DFT results

Q: What does B3LYP give for In$_7$Ga$_{24}$AlO$_{48}$ (Cm, #8)?
A: The unit cell volume (160 atoms) is 1920 Å³.

Q: What does PBE give for HfZrTi3N5 (Imm2)?
A: The cell volume V is 212.0 Å³ and the number of formula units Z is 2.

Task: estimate the r2SCAN result for RbKCu2H4 (F-43m).
Answer: unit cell volume 451.6 Å³ and number of formula units Z 4

Task: estimate the HISS result for MoP$_2$ (C2/m, #12).
Answer: conventional cell volume (Z = 4) 169.4 Å³

Q: What does PET-OMAD-S (machine-learned potential) give for Pt$_4$Hg (R-3m, #166)?
A: The unit-cell volume (hexagonal axes) is 237.7 Å³ and the number of formula units Z is 3.

Task: estimate the r2SCAN result for SrYMg$_2$Au$_4$ (R-3m, #166).
Answer: unit cell volume (hexagonal axes, Z = 3) 547.0 Å³

Q: What does PET-OMat-S (machine-learned potential) give for Fe$_2$Pd$_2$Ni$_3$ (C2/m, #12)?
A: The conventional cell volume (14 atoms) is 168.1 Å³.

Task: estimate the r2SCAN result for MnFeP (P6$_3$mc, #186).
Answer: unit-cell volume 72.00 Å³ and number of atoms in the cell 6

Task: estimate the EAM (force field) result for Pd2AuCu4 (Cmcm) (remark: doubtful: it relaxed to a cell whose proportions differ from the given one's by over 8%).
Answer: unit cell volume (Z = 4) 381.0 Å³

Q: What does PET-MAD-S 1.6 (machine-learned potential) give for KBaBi (F-43m, #216)?
A: The unit-cell volume is 585.6 Å³ and the number of formula units Z is 4.

Task: estimate the PET-OMAD-S (machine-learned potential) result for AgIn$_2$AsSe$_2$ (I-4m2, #119).
Answer: unit-cell volume 331.8 Å³ and number of atoms in the cell 12

Q: What does PET-OMat-S (machine-learned potential) give for NaCl-type MgSe?
A: The conventional cell volume is 167.0 Å³ and the number of atoms in the cell is 8.

Task: estimate the r2SCAN+U result for Cs$_3$FeI$_5$F (Pc, #7).
Answer: unit cell volume (Z = 2) 882.8 Å³

Task: estimate the r2SCAN result for Ga$_3$AlSb$_2$P$_2$ (Cmm2, #35).
Answer: unit cell volume (16 atoms) 390.4 Å³

Q: What does r2SCAN+rVV10 give for AcIrGe (P4/nmm, #129)?
A: The unit-cell volume is 144.5 Å³ and the number of formula units Z is 2.

Q: What does PBEsol give for B11 TiAg (P4/nmm, #129)?
A: The volume of the unit cell is 66.42 Å³, the number of atoms in the cell is 4 and the volume per atom is 16.60 Å³.

Q: What does TPSS give for L12-ordered CoPt$_3$?
A: The unit-cell volume is 57.76 Å³ and the number of formula units Z is 1.

Q: What does PET-MAD-S 1.6 (machine-learned potential) give for Pb$_4$SSe$_2$Te (R3m, #160)?
A: The unit-cell volume (hexagonal axes, 24 atoms) is 724.6 Å³.

Q: What does vdW-DF-cx give for Tl$_3$TaS$_4$ (I-43m, #217)?
A: The conventional cell volume (16 atoms) is 441.3 Å³ and the volume per atom is 27.58 Å³.

Q: What does r2SCAN give for Sr$_2$Au$_5$Sn$_2$ (C2/m, #12)?
A: The unit-cell volume is 457.2 Å³ and the number of atoms in the cell is 18.

Task: estimate the r2SCAN+D3(BJ) result for CdGa$_2$HfO$_6$ (P-3m1, #164).
Answer: unit cell volume 116.6 Å³ and number of formula units Z 1

Task: estimate the r2SCAN result for SrZrWO$_6$ (P-31c, #163).
Answer: unit cell volume 263.2 Å³ and number of formula units Z 2

Q: What does r2SCAN give for ZrNbGe$_2$ (Cmcm, #63)?
A: The unit cell volume is 298.7 Å³ and the number of formula units Z is 4.

Task: estimate the TPSS result for GeSn (Pmma, #51).
Answer: cell volume V 118.8 Å³ and number of atoms in the cell 4